First-principles data

r2SCAN+rVV10 predicts that BaMoO3(110)/InGaO3(11-20) has a shortest interatomic distance across the interface of 1.89 angstrom and a potential step due to the interface dipole of -0.333 eV.
hybrid DFT (HSE06) predicts that an iron substitutional on indium in orthorhombic perovskite praseodymium indate (remark: 4f levels left out) has an E(+1/+2) - E_VBM of 0.34 eV, an E_CBM - E(+1/+2) of 3.87 eV, an E(0/+1) - E_VBM of 0.66 eV, an E_CBM - E(0/+1) of 3.55 eV, an E(-1/0) - E_VBM of 2.96 eV and an E_CBM - E(-1/0) of 1.25 eV.
PET-OMat-S (machine-learned potential) predicts that NbTiSiC (No. 187) has a lowest zone-center optical phonon frequency (negative if imaginary) of 102.2 cm⁻¹.
r2SCAN + spin-orbit coupling gives hole transport in Al4CON2 (No. 121) a S at carrier concentration 1e+18 cm⁻³ and T = 600 K of 689 uV/K, a S at carrier concentration 1e+19 cm⁻³ and T = 600 K of 491 uV/K, a S at carrier concentration 1e+20 cm⁻³ and T = 600 K of 296 uV/K and a S at carrier concentration 1e+21 cm⁻³ and T = 600 K of 122 uV/K.
hybrid DFT (HSE06) gives FrAt2 (No. 12) a theoretical band gap of 1.36 eV.
DFT (r2SCAN) gives PbZr3O4F6 (Fm-3m) a shortest Zr–O distance of 2.14 angstrom, a shortest Zr–F distance of 2.18 angstrom and a shortest Pb–O distance of 2.54 angstrom.
r2SCAN shifted to the HSE06 gap gives CuBO2 (No. 122) a photon energy at which the direct absorption coefficient reaches 1 μm⁻¹ of 3.47 eV, a theoretical blueshift of the absorption onset from the bandgap of 0.56 eV, a photon energy at which the direct absorption coefficient reaches 10 μm⁻¹ of 5.55 eV, a coefficient of direct absorption for 589 nm light of 0.00 per μm and an ideal solar cell efficiency for a 0.5 μm thick absorber with direct absorption only of 1.6 %.
DFT (r2SCAN) gives AgPt5Y6 (No. 71) a ⟨q_Bader⟩(Y) of 1.73 e, a ⟨q_Bader⟩(Pt) of -1.87 e and a ⟨q_Bader⟩(Ag) of -1.03 e.